| Compound | Symmetry | Method | Result |
|---|---|---|---|
| TbCoSn2 | P21/m | r²SCAN | volume of the conventional unit cell (8 atoms) 176.7 Å³ |
| Cu2O2Pb | C2/c | r2SCAN+U | unit-cell volume 302.0 Å³; number of atoms in the cell 20; volume per atom 15.10 Å³ |